Simulation summary

SnMnTlCl5 (#15) by HSE06 → maximum absolute local magnetic moment on Mn (atomic-sphere integration) 4.35 μB
IrTiCa2O6 (#14) by HSE06 → maximum absolute local magnetic moment on Ir (atomic-sphere integration) 0.49 μB